Calculated properties

AgCrF4 (Cmmm, orthorhombic); r2SCAN+SOC; orbital magnetic moment of chromium with spins along the b axis: -0.030 μ_B; orbital moment of Cr for a-axis magnetisation: -0.029 μ_B
Sr2MnSn2O8 (C2/m, monoclinic); r2SCAN+SOC; local orbital moment on Mn with [−0.01 1 −0.04] as the spin quantisation axis: -0.016 μ_B
MgFe2RuC (P4/mmm, tetragonal); r2SCAN+SOC; local orbital moment on Fe for spin quantisation along the c axis: 0.066 μ_B
B2 CoGa (Pm-3m); r2SCAN+SOC; local orbital moment on Co for spin quantisation along the c axis: 0.023 μ_B
Ti2VPd (Ama2, orthorhombic); r2SCAN+SOC; local orbital moment on V for spin quantisation along the c axis: -0.024 μ_B; local orbital moment on Pd for spin quantisation along the c axis: 0.003 μ_B; orbital magnetic moment of vanadium with spins along the b axis: -0.022 μ_B; orbital magnetic moment of palladium with spins along the b axis: 0.004 μ_B
NbVFe (Imma, orthorhombic); r2SCAN+SOC; local orbital moment on Nb for spin quantisation along the c axis: -0.007 μ_B; local orbital moment on V for spin quantisation along the c axis: -0.006 μ_B
VNi6Ir (Amm2, orthorhombic); r2SCAN+SOC; local orbital moment on V for spin quantisation along the c axis: 0.003 μ_B
SrCoSi2 (R-3m); r2SCAN+SOC; local orbital moment on Co for spin quantisation along the c axis: 0.016 μ_B
KCuVCl5 (C2/c, monoclinic); r2SCAN+SOC; orbital magnetic moment of copper with spins along the b axis: 0.022 μ_B; orbital magnetic moment of vanadium with spins along the b axis: -0.034 μ_B
V2Fe3Ge (P63/mmc, hexagonal); r2SCAN+SOC; local orbital moment on V for spin quantisation along the c axis: -0.031 μ_B; orbital moment of V for a-axis magnetisation: -0.031 μ_B
MnRhPt2 (P4/mmm, tetragonal); r2SCAN+SOC; local orbital moment on Rh for spin quantisation along the c axis: -0.024 μ_B; orbital moment of Rh for a-axis magnetisation: -0.034 μ_B
CuNiCoSe4 (Imma, orthorhombic); r2SCAN+SOC; local orbital moment on Co for spin quantisation along the c axis: 0.002 μ_B; orbital moment of Co for a-axis magnetisation: 0.002 μ_B
Co2Pt3Zn (P4/mmm, tetragonal); r2SCAN+SOC; local orbital moment on Co for spin quantisation along the c axis: 0.096 μ_B
Fe3Co (Cmmm, orthorhombic); r2SCAN+SOC; local orbital moment on Co for spin quantisation along the c axis: 0.063 μ_B; orbital magnetic moment of cobalt with spins along the b axis: 0.063 μ_B
MnFe2Ir (I4/mmm, tetragonal); r2SCAN+SOC; local orbital moment on Mn for spin quantisation along the c axis: 0.055 μ_B; local orbital moment on Ir for spin quantisation along the c axis: 0.080 μ_B; orbital moment of Mn for a-axis magnetisation: 0.023 μ_B
Hf2MnZn6 (P-3m1, trigonal); r2SCAN+SOC; orbital moment of Hf for a-axis magnetisation: 0.002 μ_B
Cs2BaCu2F7 (I4/mmm, tetragonal); r2SCAN+SOC; local orbital moment on Cu for spin quantisation along the c axis: 0.001 μ_B; orbital magnetic moment of copper with spins along [110]: 0.065 μ_B
Fe2Ni2Cu (C2/m); r2SCAN+SOC; orbital magnetic moment of nickel with spins along the b axis: 0.047 μ_B; orbital magnetic moment of copper with spins along the b axis: 0.006 μ_B
Y2FeCuC (P4/mmm, tetragonal); r2SCAN+SOC; local orbital moment on Cu for spin quantisation along the c axis: -0.003 μ_B; orbital moment of Cu for a-axis magnetisation: -0.001 μ_B
Zr2VNi (P4/mmm, tetragonal); r2SCAN+SOC; local orbital moment on V for spin quantisation along the c axis: -0.033 μ_B; orbital moment of V for a-axis magnetisation: -0.035 μ_B
BaCoNiAs2 (I-4m2, tetragonal); r2SCAN+SOC; orbital magnetic moment of cobalt with spins along [1 −1 0]: 0.074 μ_B; orbital magnetic moment of cobalt with spins along [110]: 0.074 μ_B
antiperovskite Co3SnC (Pm-3m, cubic); r2SCAN+SOC; orbital moment of Co for a-axis magnetisation: 0.011 μ_B
MnFeIrAl (F-43m); r2SCAN+SOC; orbital magnetic moment of iridium with spins along [110]: -0.004 μ_B
RuPd4 (I4/m, tetragonal); r2SCAN+SOC; local orbital moment on Pd for spin quantisation along the c axis: 0.015 μ_B